Simulation summary

At the r2SCAN level, Sc₅Mg₄Ag [P4/mmm] shows a CIELAB lightness L* of 79, an a* of -1, a CIE b* of 1 and a chroma C* of 1.

According to r2SCAN+rVV10, Cs2Sn2O3 [Pnma] has an average on-site harmonic force constant for cesium of 36 N/m, an average on-site harmonic force constant for tin of 255 N/m and an average on-site harmonic force constant for oxygen of 157 N/m.

According to r2SCAN+rVV10, 2H-tin disulfide (+2.25% shear strain between [1-100] and [0001]) has a strain energy of 0.311 meV per atom and a shear stress of 0.189 GPa.

According to r2SCAN+rVV10, indium(I) selenide [C2/m] has a mean imaginary part of the interband dielectric function from 800 to 2500 nm of 19.

At the r2SCAN level, CrSi2-type niobium digermanide (at 300 K) shows a 3rd-order/2nd-order force ratio in percent for thermal displacements with classical statistics of 14, a four-phonon percentage of the total scattering rate of heat-carrying phonons of 9 and an off-diagonal contribution to lattice thermal conductivity in percent of 2.

At the SevenNet-0 (machine-learned potential) level, SbSO [I4/mmm] shows a formation energy of -0.69 eV atom⁻¹.

According to r2SCAN, a (021)-oriented surface of Ba₂Rh₃Sn₅ [Ibam] has a specific surface energy of 0.79 J m-2.

According to HSE06, KCr(SeO₄)₂ [C2/m] has a theoretical smallest direct band-gap energy E_g,dir of 4.64 eV.

According to r2SCAN, Mg₈CuZn₄ [I4/m] has an incompressibility of 49 GPa.

According to r2SCAN, Sc₂TiPd₉ [P4/mmm] has an ε_2^inter(3 eV) of 24 and an ε_2^inter(5 eV) of 6.8.

At the r2SCAN+U level, MgCrAs₂O₇ [P2₁/c] shows a theoretical smallest direct band-gap energy E_g,dir of 1.57 eV.

At the r2SCAN+D3(BJ) level, HfSn2S6 [P-3m1] shows a cell volume per atom of 22.8 Å^3/atom.

At the HISS level, Cs2GeCl5Br [I4mm] (-0.8% uniaxial strain along [110]) shows a theoretical energy band gap of 3.86 eV.

At the r2SCAN+rVV10 level, Se₇₂Te₂₃Sb₅ glass (remark: a learned potential made the glass) shows a density d of 4.82 g/cm^3.

At the r2SCAN with HSE06 band edges level, P at the Si position in tribarium silicate [I4/mcm] (in the growth that favours it most) (remark: further charges may be stable) shows a formation energy with the Fermi level at midgap of -0.49 eV.

According to r2SCAN+rVV10, CuS2Br [P21/c] has a layer thickness d (between outermost atomic centres) of 3.17 Å, a basal spacing of the crystal of 5.22 Å and a shortest interlayer contact of 3.68 Å.